Calculated properties

PBEsol run on rhombohedral ZnSnO3 (zinc metastannate) in R32 finished: elastic constant C13 = 110.6 GPa, elastic constant C33 = 247.9 GPa, elastic constant C44 = 52.54 GPa, Poisson's ratio (Hill average) = 0.352, longitudinal speed of sound in a polycrystal = 6.022 km/s, transverse speed of sound in a polycrystal = 2.880 km/s
r2SCAN run on Mg2Pt9Zn in P4/mmm finished: states at Fermi level with spin-orbit coupling = 0.95 per eV per atom, cohesive energy with spin-orbit coupling = 4.78 eV/atom
r2SCAN+rVV10 run on monoclinic ThSe2Cl2 in C2/m finished: electrons per atom (filled shells, Th 6d) = 2.2, electrons per atom (filled shells, Th 5f) = 0.6, band centre from the valence band top (filled shells, Th 5f) = -2.32 eV, electrons per atom (filled shells, Se 4p) = 4.2, band centre from the valence band top (filled shells, Se 4p) = -2.33 eV, electrons per atom (filled shells, Cl 3p) = 5.3
r2SCAN run on tetragonal HfZrMoPt in P4mm finished: resistivity times mean free path along worst axis = 18.4 ×10⁻¹⁶ Ω m²